{"compound": "KNiCoF6", "space_group": "P2/m", "system": "element: Co", "method": "PBEsol+U+V (U and V by linear response)", "PBEsol+U+V max. site moment [μB]": 3.02}